First-principles data

[PBE+D3(BJ)] InNbS4 (P-6m2, #187): unit cell volume (6 atoms) = 120.9 Å³, volume per atom = 20.15 Å³
[r2SCAN] Zr5CN4 (Cmcm, #63): unit cell volume = 981.6 Å³, number of atoms in the cell = 80
[WC] Zr4SiN5 (R-3m, #166): unit cell volume (hexagonal axes, 30 atoms) = 335.5 Å³
[r2SCAN] La2LuZr4S10 (C2/m, #12): unit cell volume (Z = 2) = 730.0 Å³
[PBEsol] SrCaZrVO6 (F-43m, #216): unit cell volume (40 atoms) = 493.0 Å³
[PBEsol] Nb4Mo3Ru2 (P-3m1, #164): unit cell volume = 142.1 Å³, number of formula units Z = 1, volume per atom = 15.78 Å³
[r2SCAN+U] LiTl3V2Cl9 (C2/m): unit cell volume = 724.5 Å³, number of formula units Z = 2
[rVV10] C4H5F3O3 (P-1) (remark: doubtful: two programs disagree under rVV10): unit cell volume = 287.2 Å³, number of formula units Z = 2
[r2SCAN+rVV10] TiTeS (P-3m1, #164): unit cell volume = 142.6 Å³, number of formula units Z = 2
[r2SCAN] Ta6FeP2 (P-62m, #189): unit cell volume = 140.4 Å³, number of atoms in the cell = 9
[LDA] MnSi2 (I4/mmm): unit cell volume (6 atoms) = 67.83 Å³, volume per atom = 11.31 Å³
[r2SCAN+U] cryolite-type Na3TiF6: unit cell volume (20 atoms) = 252.4 Å³
[r2SCAN+rVV10] Gd2CdSe4 (Fd-3m, #227): unit cell volume = 1627 Å³, number of atoms in the cell = 56
[r2SCAN+D3(BJ)+SOC] C2H6Se6 (P21/c, #14): unit cell volume = 521.1 Å³, number of formula units Z = 2
[r2SCAN] W2Pt3Pd (Pmm2, #25): unit cell volume (Z = 1) = 90.50 Å³, volume per atom = 15.08 Å³
[PET-OMAD-S (machine-learned potential)] In2ScAlAs4 (R3m, #160): unit cell volume (hexagonal axes) = 640.6 Å³, number of formula units Z = 3
[r2SCAN+rVV10] CuIn2Se4 (I-4, #82): unit cell volume = 360.4 Å³, number of formula units Z = 2, volume per atom = 25.74 Å³
[r2SCAN+rVV10] BaPbF4 (P4/nmm): unit cell volume = 203.5 Å³, number of atoms in the cell = 12
[r2SCAN+rVV10] PbZn11S12 (C2, #5): unit cell volume (Z = 2) = 956.6 Å³
[r2SCAN+rVV10] HfCoAl (P-62m, #189): unit cell volume (9 atoms) = 135.4 Å³
[PBEsol] Ba2Pd2SiGe5 (Amm2): unit cell volume (20 atoms) = 415.6 Å³
[PET-MAD-S 1.6+D3(BJ) (machine-learned potential)] Pb2ZrTiO6 (P4mm, #99): unit cell volume = 135.5 Å³, number of atoms in the cell = 10
[r2SCAN] K3O(NO2) (I4cm, #108): unit cell volume = 531.2 Å³, number of atoms in the cell = 28
[r2SCAN] Ti6FeRu5 (Immm, #71): unit cell volume (24 atoms) = 339.8 Å³
[MACE-MPA-0 (machine-learned potential)] NaCu3OS (R3m, #160): unit cell volume (hexagonal axes, Z = 3) = 338.4 Å³, volume per atom = 18.80 Å³
[PBEsol] Mn5Si3 (P63/mcm, #193): unit cell volume (16 atoms) = 175.6 Å³, volume per atom = 10.97 Å³
[r2SCAN+rVV10] RbFe2F6 (Imma, #74): unit cell volume (36 atoms) = 545.8 Å³, volume per atom = 15.16 Å³
[r2SCAN] Mg2PN3 (Cc, #9): unit cell volume (24 atoms) = 261.1 Å³
[optB88-vdW] Sn7C (Pm): unit cell volume (8 atoms) = 244.4 Å³
[PET-MAD-S 1.6+D3(BJ) (machine-learned potential)] Bi4Sb2Te9 (C2/m, #12): unit cell volume = 1031 Å³, number of atoms in the cell = 30
[HSE06] chalcopyrite ZnSiAs2 (I-42d, #122): unit cell volume (Z = 4) = 346.6 Å³
[PBE] L10 MnGa (P4/mmm, #123): unit cell volume = 26.84 Å³, number of atoms in the cell = 2